Compound	Symmetry	Case	Method	Remark	Result
wurtzite BeTe	-	tellurium self-interstitial	r2SCAN with HSE06 band edges	-	ZPL energy for hole capture by the -2 charge state 2.18 eV; structural relaxation energy after a defect of charge -2 captures a hole 0.63 eV; mean phonon energy ħω for hole capture at q = -2 25 meV; classical hole capture barrier (q = -2) 0.96 eV; luminescence peak if a centre of charge -2 captures a hole radiatively 1.55 eV; free-to-bound emission linewidth at room temperature (hole capture in charge state -2) 0.44 eV
antifluorite Na2S	-	missing sodium atom	r2SCAN with HSE06 band edges	further charges may be stable	ZPL energy for electron capture by the 0 charge state 2.23 eV; lattice relaxation energy for electron capture by the 0 charge state 0.63 eV; mean energy of the phonons coupled to electron capture by a center of charge 0 27 meV; lower bound on the HR factor for electron capture at charge 0 23.5; classical barrier height E_b for radiationless electron capture at defect charge 0 1.00 eV; PL band maximum ħω_max for radiative capture of a CBM electron in charge state 0 1.59 eV
dolomite-type BaTi(BO3)2	-	silicon incorporated on the boron sublattice	r2SCAN with HSE06 band edges	further charges may be stable; The perfect crystal gains by a distortion that a defect or a carrier set off in another calculation, so it is probably unstable at 0 K, and these numbers are for the undistorted form	ZPL energy for hole capture by the 0 charge state 3.25 eV; structural relaxation energy after a defect of charge 0 captures a hole 0.96 eV; mean phonon energy ħω for hole capture at q = 0 99 meV; lower limit on the Huang–Rhys factor for hole capture by a center of charge 0 9.7; classical hole capture barrier (q = 0) 1.37 eV; luminescence peak if a centre of charge 0 captures a hole radiatively 2.29 eV
sulvanite-type Cu3NbTe4	-	niobium self-interstitial	r2SCAN+rVV10 with HSE06 band edges	-	ZPL energy for hole capture by the 0 charge state 1.03 eV; structural relaxation energy after a defect of charge 0 captures a hole 0.04 eV; luminescence peak if a centre of charge 0 captures a hole radiatively 0.99 eV; free-to-bound emission linewidth at room temperature (hole capture in charge state 0) 0.11 eV
zircon-type ZrSiO4	-	niobium incorporated on the zirconium sublattice	HSE06	-	ZPL energy for hole capture by the 0 charge state 3.60 eV; structural relaxation energy after a defect of charge 0 captures a hole 0.90 eV; mean phonon energy ħω for hole capture at q = 0 96 meV; lower limit on the Huang–Rhys factor for hole capture by a center of charge 0 9.4; classical hole capture barrier (q = 0) 2.02 eV; luminescence peak if a centre of charge 0 captures a hole radiatively 2.70 eV
monoclinic Cs2RbGe2Br7	C2/m	germanium self-interstitial	r2SCAN+rVV10 with HSE06 band edges	further charges may be stable	ZPL energy for hole capture by the +1 charge state 0.65 eV; structural relaxation energy after a defect of charge +1 captures a hole 1.36 eV; mean phonon energy ħω for hole capture at q = +1 8 meV; lower limit on the Huang–Rhys factor for hole capture by a center of charge +1 181.1; classical hole capture barrier (q = +1) 0.09 eV
tetragonal CdZnSe2	I-42d	nickel incorporated on the zinc sublattice	r2SCAN+rVV10 with HSE06 band edges	-	ZPL energy for electron capture by the +1 charge state 1.61 eV; lattice relaxation energy for electron capture by the +1 charge state 0.23 eV; mean energy of the phonons coupled to electron capture by a center of charge +1 20 meV; lower bound on the HR factor for electron capture at charge +1 11.4; classical barrier height E_b for radiationless electron capture at defect charge +1 2.08 eV; PL band maximum ħω_max for radiative capture of a CBM electron in charge state +1 1.38 eV
CdGeN2	I-42d	interstitial Ge	r2SCAN with HSE06 band edges	further charges may be stable	ZPL energy for electron capture by the +3 charge state 1.02 eV; lattice relaxation energy for electron capture by the +3 charge state 0.63 eV; mean energy of the phonons coupled to electron capture by a center of charge +3 35 meV; classical barrier height E_b for radiationless electron capture at defect charge +3 0.06 eV
double perovskite Sr2InTaO6	-	missing oxygen atom, crystallographic site 4e, x/a = 0.33, y/b = 0.23, z/c = 0.04	r2SCAN with HSE06 band edges	further charges may be stable	ZPL energy for hole capture by the +1 charge state 3.15 eV; structural relaxation energy after a defect of charge +1 captures a hole 1.13 eV; mean phonon energy ħω for hole capture at q = +1 50 meV; lower limit on the Huang–Rhys factor for hole capture by a center of charge +1 22.4; classical hole capture barrier (q = +1) 0.90 eV; luminescence peak if a centre of charge +1 captures a hole radiatively 2.02 eV
monoclinic Bi2TeO6	P2_1/c	chlorine incorporated on the oxygen sublattice, crystallographic site 4e, x/a = 0.26, y/b = 0.78, z/c = 0.1	r2SCAN with HSE06 band edges	-	ZPL energy for hole capture by the -1 charge state 2.79 eV; structural relaxation energy after a defect of charge -1 captures a hole 1.17 eV; mean phonon energy ħω for hole capture at q = -1 47 meV; lower limit on the Huang–Rhys factor for hole capture by a center of charge -1 25.0; classical hole capture barrier (q = -1) 0.56 eV; luminescence peak if a centre of charge -1 captures a hole radiatively 1.62 eV
monoclinic Mg3Te2Se	Cc	missing selenium atom	r2SCAN+rVV10 with HSE06 band edges	further charges may be stable	ZPL energy for electron capture by the +2 charge state 1.67 eV; lattice relaxation energy for electron capture by the +2 charge state 1.01 eV; mean energy of the phonons coupled to electron capture by a center of charge +2 13 meV; lower bound on the HR factor for electron capture at charge +2 79.7; classical barrier height E_b for radiationless electron capture at defect charge +2 0.11 eV; PL band maximum ħω_max for radiative capture of a CBM electron in charge state +2 0.66 eV
inverse spinel MgGa2O4	Imma	cerium incorporated on the magnesium sublattice	r2SCAN with HSE06 band edges	further charges may be stable	ZPL energy for hole capture by the +1 charge state 3.32 eV; structural relaxation energy after a defect of charge +1 captures a hole 0.90 eV; mean phonon energy ħω for hole capture at q = +1 74 meV; lower limit on the Huang–Rhys factor for hole capture by a center of charge +1 12.2; classical hole capture barrier (q = +1) 1.62 eV; luminescence peak if a centre of charge +1 captures a hole radiatively 2.42 eV
triclinic Sb2S6O21	P-1	magnesium incorporated on the antimony sublattice, 2i position, fractional coordinates 0.24, 0.08, 0.74	r2SCAN+rVV10 with HSE06 band edges	further charges may be stable	ZPL energy for electron capture by the 0 charge state 3.99 eV; lattice relaxation energy for electron capture by the 0 charge state 1.63 eV; mean energy of the phonons coupled to electron capture by a center of charge 0 71 meV; classical barrier height E_b for radiationless electron capture at defect charge 0 0.86 eV; PL band maximum ħω_max for radiative capture of a CBM electron in charge state 0 2.36 eV; full width at half maximum of the emission band at room temperature for electron capture at charge 0 0.85 eV
rhombohedral AlF3	-	magnesium incorporated on the aluminum sublattice	HSE06	further charges may be stable	ZPL energy for electron capture by the 0 charge state 9.28 eV; lattice relaxation energy for electron capture by the 0 charge state 2.74 eV; mean energy of the phonons coupled to electron capture by a center of charge 0 62 meV; lower bound on the HR factor for electron capture at charge 0 44.5; classical barrier height E_b for radiationless electron capture at defect charge 0 3.90 eV; PL band maximum ħω_max for radiative capture of a CBM electron in charge state 0 6.54 eV
monoclinic AlV3O9	C2/c	magnesium incorporated on the aluminum sublattice	r2SCAN with HSE06 band edges	-	ZPL energy for electron capture by the 0 charge state 3.05 eV; lattice relaxation energy for electron capture by the 0 charge state 0.70 eV; mean energy of the phonons coupled to electron capture by a center of charge 0 90 meV; lower bound on the HR factor for electron capture at charge 0 7.8; classical barrier height E_b for radiationless electron capture at defect charge 0 1.97 eV; PL band maximum ħω_max for radiative capture of a CBM electron in charge state 0 2.35 eV
tetragonal Li2SrGeS4	I-42m	cobalt incorporated on the lithium sublattice	r2SCAN with HSE06 band edges	-	ZPL energy for hole capture by the 0 charge state 1.83 eV; structural relaxation energy after a defect of charge 0 captures a hole 0.38 eV; mean phonon energy ħω for hole capture at q = 0 34 meV; lower limit on the Huang–Rhys factor for hole capture by a center of charge 0 11.3; classical hole capture barrier (q = 0) 1.37 eV; luminescence peak if a centre of charge 0 captures a hole radiatively 1.45 eV